Simulation summary

With r2SCAN, we obtain for hexagonal W4Zr9B [P63/mmc] a V_zz(B) of -0.80 ×10²¹ V/m², a boron electric field gradient (EFG) asymmetry parameter of 0.00, a modulus of the boron nuclear quadrupole coupling e²Qq/h of 0.781 MHz and a highest pure quadrupole resonance frequency of boron of 0.390 MHz.
With r2SCAN+rVV10, we obtain for a chemically disordered alloy of Cd0.625Ti0.375S [P63mc] (remark: The cell didn't keep the structure that is given, since its atoms moved up to 1.2 Å from their sites, so its values are those of a distorted form) a mixing energy of 103.8 meV/atom, a regular-solution interaction parameter of 0.886 eV per shared site, a spin magnetisation per atom of 0.28 μ_B/atom, a mass per unit volume of 4.36 g/cm^3 and an excess volume relative to Vegard's law of 2.6 %.
With PET-MAD-S 1.6 (machine-learned potential), we obtain for tetragonal PtTa7 [I4/mmm] (-1.5% axial strain in the [100] direction) (remark: without LO-TO splitting) a highest Γ-point phonon frequency of 170 cm-1.
Calculations on tetragonal GaCuSr2O3S [P4/nmm] with r2SCAN yield a pressure dependence ∂ν_i/∂P of the highest-frequency vibration of 4.0 cm-1/GPa, a mode Grüneisen parameter γ of the highest optical phonon of 0.63, a minimum mode Grüneisen parameter for frequencies at or above 50 cm-1 of 0.58 and an incompressibility of 103 GPa.